Q: What does r2SCAN+rVV10 give for the YMg (100) [Pm3̄m]/SiO₂ (101) [P4₃2₁2] interface (remark: this method failed a lab check: work of separation)?
A: The separation work is 2.37 J m-2.

Q: What does r2SCAN+rVV10 give for C5H5F3N2O3 (P21/c)?
A: The ΔE_hull is 155 meV per atom, the cohesive energy is 4.81 eV atom⁻¹ and the volumetric mass density is 1.92 g/cc.